crystal	space group	system	theory	remark	result	lab value
CuGa3As2Te2	P-4m2	temperature: 300, mass of: Te, mass: 74.9	Boltzmann equation in the hybrid HSE06, with Te's mass set to 74.9	-	average lattice thermal conductivity at room temperature from the Boltzmann transport equation (HSE06, mass of one element changed) 12.49 W/m·K; κ_L along the highest-κ_L direction with one element's mass modified (BTE, HSE06, 300 K) 14.17 W/m·K; lattice thermal conductivity along the least conductive direction at room temperature (BTE, HSE06, atomic mass of one element changed) 9.13 W/m·K; lattice thermal conductivity anisotropy ratio κ_max/κ_min at room temperature (BTE, HSE06, one element's mass changed) 1.55; directionally averaged lattice thermal conductivity of the isotopically pure crystal at room temperature from the Boltzmann transport equation using HSE06, with an altered atomic mass for one element 12.67 W/m·K; mean relative phonon linewidth at room temperature (BTE, HSE06, one element's mass changed) 1.07 %	-
LaSe2	C2/m	neutral interstitial copper atom (Cu_i), 24-atom cell, Se-rich	HSE06	doubtful: it includes the strain energy of another functional's geometry	formation energy E_f 1.8 eV	-
Hf4Ir7Ge6	Im-3m	-	r2SCAN	-	plasma frequency 2.45 eV; Fermi velocity v_F (rms) 4.37 ×10⁵ m/s; ρ·λ 36.6 ×10⁻¹⁶ Ω m²	-
DyCoC2	Amm2	-	r2SCAN	-	energy below which phonons contribute half of the electrical resistivity at 77 K 16 meV	-
MgRh2CuB	P4/mmm	-	r2SCAN	-	mean imaginary part of the interband dielectric function from 800 to 2500 nm 43	-
In2Te2S	Imm2	hole-type charge carriers	HSE06 + SOC	-	Seebeck coefficient at room temperature and a carrier concentration of 1e+18 cm⁻³ 398 uV/K; Seebeck coefficient at room temperature and a carrier concentration of 1e+19 cm⁻³ 214 uV/K; Seebeck coefficient at room temperature and a carrier concentration of 1e+20 cm⁻³ 98 uV/K; Seebeck coefficient at room temperature and a carrier concentration of 1e+21 cm⁻³ 48 uV/K	-
AuSbSe	Cm	-	HSE06	-	calculated band-gap energy 0.0 eV	-
W(110) on SrO(001) (rock salt structure)	-	-	r2SCAN+rVV10 with HSE06 band edges	-	Schottky barrier Φ_n 1.57 eV	-
Al2ZrO5	Cmcm	-	r2SCAN	-	minimum optical phonon frequency ω_min at the Γ point (imaginary modes negative) -54.96 cm^-1; average high-frequency dielectric constant 3.441; isotropically averaged refractive index n(λ → ∞) 1.855	-
Ga2HfO5	P2_1/c	-	r2SCAN	-	net magnetization 0.0 μB/atom	-
MnFeB3	Cmcm	-	r2SCAN	-	PDOS(E_F) of manganese 3d orbitals per eV per atom of Mn 0.41; PDOS(E_F) of iron 3d orbitals per eV per atom of Fe 0.58; PDOS(E_F) of boron 2p orbitals per eV per atom of B 0.076	-
CoNi	Pmmn	-	r2SCAN	-	elastic shear modulus 95.5 GPa; lateral contraction ratio ν 0.31; crystal density 9.22 g/cc; bulk modulus under hydrostatic loading 225 GPa; A_U 0.26	CoNi (fcc, Fm-3m): shear modulus 69.6 GPa
Mg2CuZn	Cmcm	-	r2SCAN	-	main component V_zz of the EFG tensor at Mg -0.88 ×10²¹ V/m²; EFG asymmetry parameter η at the Mg site 0.73; magnitude of the Mg quadrupole coupling constant 4.25 MHz; max. NQR freq. (Mg) 1.18 MHz; main component V_zz of the EFG tensor at Cu -1.09 ×10²¹ V/m²; EFG asymmetry parameter η at the Cu site 0.23	-
Ru4ZnSi3	Im-3m	-	r2SCAN	-	bulk modulus B_0 267 GPa	-
Sr2LuAgF8	I4/mmm	-	PBEsol	doubtful	harmonic average of the effective mass of holes over crystal directions 6.999 mₑ	-
ZrCuGe2	P4/nmm	dilute-limit Ga incorporation	r2SCAN	it replaces Cu	ΔH_sol at saturation -0.12 eV; volume change ΔV 2.2 Å³ per solute atom	-